DFT results

| formula | space group | method | unit-cell volume [Å³] | number of atoms in the cell | volume per atom [Å³] |
|---|---|---|---|---|---|
| Ba3SeTe2 | P-3m1 | r2SCAN | 248.6 | 6 | 41.44 |